Simulation summary

* cubic copper sulfide Cu₂S (space group Pn-3m): MACE-MPA-0 (machine-learned potential) unit-cell volume (Z = 2) 122.1 Å³
* monoclinic tin molybdenum oxide SnMoO₂ (space group C2/m): r2SCAN unit-cell volume (8 atoms) 117.2 Å³
* orthorhombic hafnium tungsten boride HfW₂B₄ (space group Immm): r2SCAN unit-cell volume 141.3 Å³, number of formula units Z 2, volume per atom 10.09 Å³
* Cd3Bi4Sb2 (space group P-1): r2SCAN+rVV10 unit-cell volume 526.5 Å³, number of atoms in the cell 18
* Pb2TiSnO6 (space group Amm2): MACE-MPA-0+D3(BJ) (machine-learned potential) unit-cell volume (20 atoms) 265.9 Å³, volume per atom 13.30 Å³
* hexagonal intermetallic Sc₃PtRh₂Ga₃ (space group P-62m): PBEsol unit-cell volume (9 atoms) 149.6 Å³
* hexagonal tantalum niobium nitride Ta₂NbN₃ (space group P-62c): LDA unit-cell volume 134.1 Å³, number of formula units Z 2
* Mg2Cd4TeSSe4 (space group C2/m): r2SCAN unit-cell volume (Z = 2) 544.4 Å³